Simulation summary

Ta2Co2Au (space group P4/mbm, No. 127) was studied in r2SCAN meta-GGA, where its magnetic moment per formula unit equals 0.00 μB. Na2PtP (space group R3m, No. 160) was studied in r2SCAN meta-GGA, where its magnetic moment per formula unit equals 0.00 μB.